First-principles data

| Formula | Symmetry | Case | Method | Remark | Result |
|---|---|---|---|---|---|
| La3Rh2Al9 | Immm, No. 71 | - | r2SCAN meta-GGA | - | plasma frequency 2.54 eV; rms Fermi velocity 3.63 ×10⁵ m/s; resistivity times mean free path 30.7 ×10⁻¹⁶ Ω m²; lowest plasma frequency 2.31 eV; highest plasma frequency 2.94 eV; resistivity times mean free path along best axis 23.8 ×10⁻¹⁶ Ω m² |
| rocksalt neodymium(III) nitride | - | - | HSE06 hybrid DFT | - | undoped Seebeck coefficient with scattering by density of states (300 K) -805 μV/K; undoped Seebeck coefficient with scattering by density of states (600 K) -451 μV/K; undoped Seebeck coefficient with scattering by density of states (900 K) -330 μV/K |
| Al2CS | I-42d, No. 122 | - | r2SCAN meta-GGA | - | formation energy -0.8 eV per atom |
| Mg5Ag4 | P63/mcm, No. 193 | - | r2SCAN meta-GGA | - | mean Bader charge (Mg) 1.51 e; mean Bader charge (Ag) -1.88 e |
| YScTe3 | P21/m | (010) surface, 6.3 Å film | HISS+SOC | doubtful: it includes the strain energy of another functional's geometry | surface energy 0.6 J/m² |
| MnSn2SbO8 | Cmmm | - | r2SCAN+U | - | sizes of spin moments (with spin-orbit coupling, Mn) 3.37 μB |
| Cd4OSe3 | P-43m, No. 215 | - | r2SCAN meta-GGA | - | density 5.81 g/cm³; energy above competing phases 89 meV/atom; cohesive energy 2.64 eV/atom |
| PbTh(AsO4)2 | C2/m, No. 12 | - | r2SCAN shifted to the HSE06 gap | - | onset of direct absorption at 1 per μm 5.61 eV; calculated onset above band gap 0.09 eV; onset of direct absorption at 10 per μm 5.75 eV; direct absorption at 589 nm 0.00 per μm; efficiency of an ideal solar cell 0.5 μm thick by direct absorption 0.0 % |